Calculated properties

Ba5Sb3O (I4/mcm, #140)
functional: hybrid DFT (HSE06)
magnitude of the largest Sb magnetic moment within atomic spheres: 0.22 Bohr magnetons

LuHCl (R-3m, #166)
functional: r2SCAN+rVV10
partial DOS of Lu 5d states at EF per eV and Lu atom: 0.39
partial DOS of Lu 4f states at EF per eV and Lu atom: 0.001
partial DOS of H 1s states at EF per eV and H atom: 0.001
partial DOS of Cl 3p states at EF per eV and Cl atom: 0.009

CoPd2Cs2S4 (Fmmm, #69)
functional: N12
largest atomic spin magnetic moment: 0.895 Bohr magnetons

CuCo4Hf (F-43m, #216)
functional: r2SCAN with spin–orbit coupling
orbital contribution to the Hf magnetic moment with spins oriented along the a axis: -0.025 Bohr magnetons
orbital contribution to the Co magnetic moment with spins oriented along the a axis: 0.088 Bohr magnetons
orbital contribution to the Cu magnetic moment with spins oriented along the a axis: 0.005 Bohr magnetons

Hf2SrF10 (C2/c, #15)
functional: DFT (r2SCAN)
Frohlich constant for electrons: 13.5
hole–LO-phonon Fröhlich coupling αh: 17.7
effective LO phonon energy ħω_LO: 41 meV

magnesium tungstate (Pbcn, #60)
functional: hybrid DFT (HSE06)
calculated energy band gap: 4.44 eV
measured: MgWO4 (wolframite, P2/c): band gap = 4.06 eV (direct, optical absorption)

a-Ta0.69Si0.21Pb0.1O2.24
functional: r2SCAN+rVV10
remark: a learned potential made the glass
average Born dynamical charge of oxygen: -2.31 e
average Born dynamical charge of lead: 3.18 e
average Born dynamical charge of silicon: 3.96 e
average Born dynamical charge of tantalum: 5.90 e

CaAs2 (Pnma, #62)
functional: DFT (r2SCAN)
electron occupation of the 4s subshell per arsenic atom: 1.8
EF-referenced center of mass of the occupied As 4s partial DOS: -11.31 eV
electron occupation of the 4p subshell per arsenic atom: 3.8
EF-referenced center of mass of the occupied As 4p partial DOS: -3.49 eV

GaCr3 (Pm-3n, #223)
functional: DFT (r2SCAN)
average linear thermal expansion coefficient at 1000 K: 15.2 10⁻⁶/K

rosiaite-type calcium metaantimonate, temperature: 300
functional: hybrid DFT (HSE06)
κL along the highest-κL direction (BTE, HSE06, 300 K): 16.56 W/m-K
average isotopically pure lattice thermal conductivity at 300 K (BTE, HSE06): 13.11 W/m-K
four-phonon scattering fraction for heat-carrying phonons at 300 K (BTE, HSE06): 4.8 %
Λ50 at 300 K (phonon BTE, HSE06): 44.0 nm
300 K lattice thermal conductivity (LTC) along a from the Peierls–Boltzmann equation using HSE06: 16.56 W/m-K
phononic thermal conductivity κph parallel to the crystallographic b axis at 300 K from the BTE at the HSE06 level: 16.56 W/m-K

HoTl3I6 (C2, #5)
functional: r2SCAN+rVV10
density-of-states mass of conduction electrons: 0.59 mₑ
effective density of states in the conduction band at 300 K: 1.1e+19 per cm³
energy difference between the first and second conduction bands: 0.47 eV
hole effective mass: 0.67 mₑ
m*_DOS,h: 0.69 mₑ
effective density of states in the valence band at 300 K: 1.4e+19 per cm³

Cs7Cu6F19 (P21/c)
functional: DFT (r2SCAN)
E_form: -2.39 eV/atom

Ga2Th (P6/mmm, #191)
functional: DFT (r2SCAN)
bulk modulus K: 101 GPa

SnCdCu2Se3S (Cm, #8), Sb at the Sn position (Sb_Sn)
functional: r2SCAN with HSE06 band edges
(+1/0) donor level above the valence band: 0.62 eV
(+1/0) donor level below the conduction band: 0.12 eV

a-Ge0.1Sb0.11Te0.12Se0.67
functional: r2SCAN+rVV10
remark: a learned potential made the glass
average Born dynamical charge of germanium: 2.49 e
average Born dynamical charge of antimony: 2.92 e
average Born dynamical charge of selenium: -1.08 e
average Born dynamical charge of tellurium: 1.10 e

Sr2CoZnO2S2 (P3m1)
functional: BEEF-vdW
onset energy of strong light absorption (abs. coeff. 10/μm): 2.854 eV
reflectance at 589 nm: 14.60 %
RI at 589 nm: 2.226
absorption index k at 589 nm: 0.140
RI at 193 nm: 2.304
absorption index k at 193 nm: 1.241

Ga8Pt3Pd2 (Cmmm, #65)
functional: DFT (r2SCAN)
E_form: -0.54 eV/atom

GeSeS (P21/c, #14), S vacancy (V_S)
functional: the study of a defect in HSE06 (with r2SCAN+rVV10's lattice and size correction)
donor ionisation energy EC − ED calculated with HSE06: 2.37 eV
depth of the deepest S vacancy level from the nearest band edge (HSE06): 0.43 eV

Cr3Si-type RhNb3, biaxial ε∥ = -0.75%, (001) plane
functional: PET-MAD-S 1.6 (machine-learned potential)
minimum optical phonon frequency ω_min at the Γ point (imaginary modes negative): 118.2 cm⁻¹

P63/mmc TiSe(10-10) on Fd-3m Si(111)
functional: r2SCAN+rVV10
shortest film–substrate distance: 2.41 angstrom

cesium hexachloroantimonate (R-3, #148)
functional: PBEsol+D3(BJ)
volume: 27.2 A^3/atom

Ru5MnSc4 (P4/mmm, #123)
functional: DFT (r2SCAN)
relative change in magnetic moment per unit volumetric strain, (dM/M)/(dV/V): 0.98
incompressibility K: 157 GPa

Cs2CuAs (Cmcm)
functional: r2SCAN+rVV10
electron occupation of the 4p subshell per arsenic atom: 4.6
barycentre of the filled part of the As 4p band referenced to the valence band edge Ev: -1.62 eV

Pt2NiZn (Pmmm), no spin
functional: DFT (LDA)
remark: doubtful: it includes the strain energy of another functional's geometry
energy with respect to the ferromagnetically initialized state: -7.73 meV per Ni atom